Computed values

Compound	Symmetry	System	Functional	Remark	Energy relative to the Cmc21 order [meV/atom]
BaCaHgP₂	P1	P1 configuration, 50% heteroatomic pairs	LDA	doubtful: it includes the strain energy of another functional's geometry	100.5